Formula, Symmetry, Method, "abs. cross section per particle volume (small sphere in water, 400–700 nm) [μm²/μm³]", "abs. cross section per particle volume (small sphere in water, 700–1350 nm) [μm²/μm³]"
Ag2Te2S, "C2/m, No. 12", r2SCAN+rVV10, 13, 17
intermetallic BaCaAu4Sn2, "R-3m, No. 166", r2SCAN, 24, 3.8
Mg2Ir5AlSi2, P4/mbm, r2SCAN, 20, 5.5
intermetallic YIrAl, "Pnma, No. 62", r2SCAN, 14, 5.0
ScNiAs (scandium nickel arsenide), "P63mc, No. 186", r2SCAN, 11, 2.5
intermetallic TiNbIrPt, "Pmmm, No. 47", r2SCAN, 11, 5.7
HfNi2Si2, I4/mmm, r2SCAN, 16, 8.5
Y6Ge2BiSe3, "C2/m, No. 12", r2SCAN+rVV10, 14, 5.0
V4AgGaC2, P-6m2, r2SCAN, 14, 4.9
PtInAl, Pnma, r2SCAN, 16, 4.7
intermetallic CaZn2Al5, "Immm, No. 71", r2SCAN, 6.7, 3.3
intermetallic Hf2RhGa3, "Cm, No. 8", r2SCAN, 13, 5.5